Within r2SCAN, orthorhombic Na₂TlIrF₈ (Cmmm) is found to have a conventional cell volume of 344.4 Å³ and a number of atoms in the cell of 24. Within r2SCAN, tetragonal Li₄Cu (I4/mmm) is found to have a conventional cell volume of 169.0 Å³ and a number of formula units Z of 2. monoclinic TiTaIr₂ (Pm) was studied in PBEsol, where its unit cell volume (Z = 1) equals 61.60 Å³. B1 CdS was studied in PBEsol, where its cell volume V equals 158.2 Å³ and its number of atoms in the cell equals 8. rhombohedral Cu₂Pb₃Se₃Te₂ (R3̄m) was studied in PBEsol, where its cell volume (hexagonal axes, Z = 3) equals 732.1 Å³. rhombohedral CsRhSe₂ (R3̄m) was studied in PBEsol, where its volume of the unit cell (hexagonal axes, 12 atoms) equals 296.4 Å³ and its volume per atom equals 24.70 Å³. Within GFN1-xTB (tight binding), Pd is found to have a volume of the conventional unit cell (4 atoms) of 63.22 Å³. Within mBEEF, cubic NaCaAs (F4̄3m) is found to have a cell volume (12 atoms) of 330.4 Å³. Within r²SCAN+rVV10, rhombohedral RbCrSe₂ (R3m) is found to have a unit-cell volume (hexagonal axes) of 293.1 Å³ and a number of formula units Z of 3. tetragonal CaScTaAu₂ (I4̄m2) was studied in HSE06, where its unit cell volume equals 231.2 Å³ and its number of formula units Z equals 2. tetragonal K₃In₂Br₅ (I4/mmm) was studied in PET-OMat-S (machine-learned potential), where its unit cell volume (Z = 2) equals 752.0 Å³ and its volume per atom equals 37.60 Å³. orthorhombic TiWCoAl₃ (Amm2) was studied in PBE, where its cell volume equals 175.2 Å³, its number of atoms in the cell equals 12 and its volume per atom equals 14.60 Å³. Within HSE06, rhombohedral Al₅P₃AsSb (R3m) is found to have a cell volume V (hexagonal axes) of 677.9 Å³ and a number of formula units Z of 3. Within PET-OMAD-S (machine-learned potential), monoclinic Cd₂Mg₄S₂Te₃Se (Cm) is found to have a unit cell volume of 688.4 Å³ and a number of formula units Z of 2. Within optB88-vdW, trigonal InGe₂SbSe₅ (P3m1) is found to have a unit cell volume of 242.8 Å³ and a number of atoms in the cell of 9. Sr2Au3Zn2 (Cmcm) was studied in revTPSS, where its cell volume V (Z = 4) equals 635.0 Å³. orthorhombic GaAl₂BO₆ (Pnma) was studied in HSE06, where its volume of the unit cell (40 atoms) equals 341.2 Å³. Pt2Ni6GeSi7 (Pm) was studied in SevenNet-0 (machine-learned potential), where its volume of the conventional unit cell equals 210.8 Å³ and its number of atoms in the cell equals 16. Within r²SCAN+U, spinel ZnCo₂O₄ is found to have a cell volume of 525.3 Å³ and a number of atoms in the cell of 56. Within LDA, TiO2 (P3121) is found to have a unit cell volume of 172.3 Å³ and a number of formula units Z of 3. Within r2SCAN, trigonal BSb₃N (P321) is found to have a cell volume of 1389 Å³, a number of formula units Z of 12 and a volume per atom of 23.15 Å³. Within r2SCAN, ScPb2 (Cmcm) is found to have a cell volume (Z = 4) of 313.0 Å³. Within r²SCAN+D4, monoclinic In₄SbP₃ (Cm) is found to have a cell volume of 442.4 Å³ and a number of atoms in the cell of 16. Within r²SCAN+D3(BJ), orthorhombic LiC₂N₃ (Cmcm) is found to have a volume of the unit cell (24 atoms) of 262.7 Å³. rhombohedral GaCrF₆ (R3̄) was studied in r²SCAN+U, where its unit-cell volume (hexagonal axes) equals 278.6 Å³, its number of atoms in the cell equals 24 and its volume per atom equals 11.61 Å³. Within HSEsol, MoO3 (Pbcn) is found to have a unit cell volume of 430.4 Å³, a number of formula units Z of 8 and a volume per atom of 13.45 Å³. tetragonal GeSi₃ (P4̄m2) was studied in PBEsol, where its volume of the conventional unit cell (8 atoms) equals 166.1 Å³ and its volume per atom equals 20.77 Å³. monoclinic Tl₃SrCl₅ (Cm) was studied in r²SCAN+rVV10, where its unit cell volume (18 atoms) equals 548.1 Å³ and its volume per atom equals 30.45 Å³. hexagonal Mn₂N (P6₃/mmc) was studied in HSE06, where its unit cell volume equals 50.86 Å³ and its number of formula units Z equals 2. monoclinic Ge₂S₃Se (Cm) was studied in HSE06+D3(BJ), where its unit cell volume (12 atoms) equals 306.1 Å³. Within LAK, sursassite (Mn₂Al₃Si₃O₁₁(OH)₃) is found to have a conventional cell volume of 461.0 Å³ and a number of formula units Z of 2. Within GFN1-xTB (tight binding), rhombohedral InGa₅BAs₇ (R3m) is found to have a unit cell volume (hexagonal axes) of 947.2 Å³ and a number of atoms in the cell of 42.